Computed values

intermetallic Fe2Ni6Cu in C2/m, no. 12
functional: DFT (r2SCAN)
zz component of the Fe electric-field-gradient tensor in its principal axis system: -0.77 ×10²¹ V/m²
ηQ(Fe): 0.50
zz component of the Cu electric-field-gradient tensor in its principal axis system: -1.15 ×10²¹ V/m²
ηQ(Cu): 0.48
abs(CQ) for Cu: 6.13 MHz
highest ν_NQR(Cu): 3.18 MHz

Au2InSbSe4 in P1
functional: r²SCAN+rVV10
zz component of the In electric-field-gradient tensor in its principal axis system: -12.3 ×10²¹ V/m²
ηQ(In): 0.48
abs(CQ) for In: 230 MHz
highest ν_NQR(In): 37.6 MHz
zz component of the Sb electric-field-gradient tensor in its principal axis system: -12.8 ×10²¹ V/m²
ηQ(Sb): 0.04

Sc4SbAsTe2 in P2/m
functional: DFT (r2SCAN)
zz component of the Sb electric-field-gradient tensor in its principal axis system: 0.31 ×10²¹ V/m²
ηQ(Sb): 0.71
abs(CQ) for Sb: 4.06 MHz
highest ν_NQR(Sb): 1.13 MHz
zz component of the As electric-field-gradient tensor in its principal axis system: -0.54 ×10²¹ V/m²
ηQ(As): 0.42

CsSb4O6Br in P6/mmm
functional: r²SCAN+rVV10
zz component of the Br electric-field-gradient tensor in its principal axis system: 0.178 ×10²¹ V/m²
ηQ(Br): 0.00
abs(CQ) for Br: 1.33 MHz
highest ν_NQR(Br): 0.665 MHz

CaSnS2F in P4/nmm, no. 129
functional: r²SCAN+rVV10
zz component of the Ca electric-field-gradient tensor in its principal axis system: 1.11 ×10²¹ V/m²
ηQ(Ca): 0.00
abs(CQ) for Ca: 1.10 MHz
highest ν_NQR(Ca): 0.235 MHz
zz component of the Sn electric-field-gradient tensor in its principal axis system: -16.7 ×10²¹ V/m²
ηQ(Sn): 0.00

Ba2PdIrO6 (barium palladium iridium oxide) in C2/m, no. 12
functional: DFT (r2SCAN)
zz component of the Ba electric-field-gradient tensor in its principal axis system: 10.4 ×10²¹ V/m²
ηQ(Ba): 0.04
abs(CQ) for Ba: 59.3 MHz
highest ν_NQR(Ba): 29.7 MHz

Tl2ReF7 (thallium rhenium fluoride) in C2/c, no. 15
functional: DFT (r2SCAN)
zz component of the Tl electric-field-gradient tensor in its principal axis system: 5.55 ×10²¹ V/m²
ηQ(Tl): 0.77
zz component of the Re electric-field-gradient tensor in its principal axis system: -23.5 ×10²¹ V/m²
ηQ(Re): 0.39
abs(CQ) for Re: 1103 MHz
highest ν_NQR(Re): 322 MHz

AgNi2O4 in R-3m
functional: r²SCAN+U
zz component of the Ag electric-field-gradient tensor in its principal axis system: 5.22 ×10²¹ V/m²
ηQ(Ag): 0.00

Sc2FeGe2 in C2/m
functional: DFT (r2SCAN)
zz component of the Fe electric-field-gradient tensor in its principal axis system: 3.09 ×10²¹ V/m²
ηQ(Fe): 0.67

SrMnO3 in P63mc
functional: r²SCAN+U
zz component of the Sr electric-field-gradient tensor in its principal axis system: 3.86 ×10²¹ V/m²
ηQ(Sr): 0.00
abs(CQ) for Sr: 28.5 MHz
highest ν_NQR(Sr): 4.74 MHz
zz component of the Mn electric-field-gradient tensor in its principal axis system: -2.12 ×10²¹ V/m²
ηQ(Mn): 0.00

Na4Y3ScO8 (sodium yttrium scandium oxide) in R-3m, no. 166
functional: DFT (r2SCAN)
zz component of the Y electric-field-gradient tensor in its principal axis system: 8.21 ×10²¹ V/m²
ηQ(Y): 0.23
zz component of the Sc electric-field-gradient tensor in its principal axis system: 1.94 ×10²¹ V/m²
ηQ(Sc): 0.00
abs(CQ) for Sc: 10.3 MHz
highest ν_NQR(Sc): 2.21 MHz

Sr3DyRhO6 (strontium dysprosium rhodium oxide) in R-3c, no. 167
functional: DFT (r2SCAN)
zz component of the Sr electric-field-gradient tensor in its principal axis system: 4.44 ×10²¹ V/m²
ηQ(Sr): 0.48
abs(CQ) for Sr: 32.7 MHz
highest ν_NQR(Sr): 5.35 MHz
zz component of the Rh electric-field-gradient tensor in its principal axis system: 3.13 ×10²¹ V/m²
ηQ(Rh): 0.00